{"formula": "BaYCuS₃ (barium yttrium copper sulfide)", "sg": "No. 63", "case": "V_S", "xc": "the study of a defect in HSE06 (with r²SCAN's lattice and size correction)", "deepest defect level from the nearest band edge (HSE06) [eV]": 0.91}